DFT results

At the hybrid DFT (HSE06) level, Ba3ScTi2O8 (P-3m1) shows a calculated Eg (one spin channel) of 5.75 eV.